Computed values

r2SCAN predicts that Al2Cu11Ba (space group Ibam, No. 72) has a magnetic moment of 0.00 μB per formula unit.

WC predicts that B1 erbium monoarsenide (remark: not the ground state) has a magnetic moment of 2.75 μB per formula unit.

r²SCAN+rVV10 predicts that Pt2Ge (space group I4/mmm, No. 139) has a magnetic moment of 0.00 μB per formula unit.

r²SCAN+rVV10 gives ThTe4 (space group I222, No. 23) a magnetic moment of 0.00 μB per formula unit.

HSE06+D3 predicts that CuLiSe (space group P6_3/mmc, No. 194) has a magnetic moment of 0.00 μB per formula unit.

r2SCAN predicts that Zn3PtSr2 (space group Cm, No. 8) has a magnetic moment of 0.00 μB per formula unit.

r²SCAN+rVV10 gives NdOCl (space group P4/nmm) (remark: 4f moments left out) a magnetic moment of 0.00 μB per formula unit.

SCAN predicts that BaSrFeBiSe6 (space group F-43m) (remark: another spin order may be lower) has a magnetic moment of 4.19 μB per formula unit.

r2SCAN predicts that Ba3GeO5 (space group I4/mcm, No. 140) has a magnetic moment of 0.00 μB per formula unit.

MS-PBEl predicts that PdFe3P (space group Pm-3m, No. 221) (remark: another spin order may be lower) has a magnetic moment of 7.95 μB per formula unit.

r2SCAN predicts that Al2SiO4F2 (space group Pnma, No. 62) has a magnetic moment of 0.00 μB per formula unit.

r²SCAN+rVV10 gives WLuN3 (space group C2/c, No. 15) a magnetic moment of 0.00 μB per formula unit.